Calculated properties

compound; space group; theory; result
monoclinic HgZnSSe; Cm, monoclinic; r²SCAN; "volume of the conventional unit cell 388.3 Å³; number of formula units Z 4"
orthorhombic CuCo3O4; Cmce, orthorhombic; r2SCAN+U; unit cell volume (Z = 4) 308.8 Å³
tetragonal Pt2Ni2Cu3Ru; I4mm, tetragonal; GGA-PBEsol; unit cell volume (Z = 2) 197.9 Å³
rhombohedral Zn3Al; R-3m, rhombohedral; r²SCAN; "conventional cell volume (hexagonal axes) 177.7 Å³; number of atoms in the cell 12; volume per atom 14.81 Å³"
CdZn3Te4; Amm2; GGA-PBEsol; "unit-cell volume 470.6 Å³; number of atoms in the cell 16"
PdSn4; Ccce; GGA-PBEsol; "unit-cell volume 471.4 Å³; number of formula units Z 4"
monoclinic Ca4SbBr5; C2/m, monoclinic; HSE06; unit cell volume (Z = 2) 685.0 Å³
monoclinic InAl3N4; Pm, monoclinic; r²SCAN; "unit-cell volume 92.70 Å³; number of formula units Z 1"
rhombohedral Pt4Cu3; R3, rhombohedral; r²SCAN; "cell volume (hexagonal axes) 291.3 Å³; number of atoms in the cell 21; volume per atom 13.87 Å³"
monoclinic HgCd2O3; Cm, monoclinic; GGA-PBE; "unit cell volume 422.4 Å³; number of atoms in the cell 24"
YScSbAsO8; I-4m2; AM05; "volume of the conventional unit cell 317.3 Å³; number of formula units Z 2; volume per atom 13.22 Å³"
trigonal Al4TeSe2S; P3m1, trigonal; LDA; "unit cell volume 195.7 Å³; number of formula units Z 1"
hexagonal Ga4SbP3; P63mc, hexagonal; r²SCAN; "unit cell volume 354.8 Å³; number of formula units Z 2; volume per atom 22.18 Å³"
CuTa3Se6; Cmc21; r²SCAN; volume of the unit cell (Z = 4) 858.0 Å³
Sc3Ge2; P4/mbm; r²SCAN; unit-cell volume (10 atoms) 200.1 Å³
Ti2SeS; P-6m2; PET-OMat-S (machine-learned potential); "unit cell volume 64.03 Å³; number of formula units Z 1; volume per atom 16.01 Å³"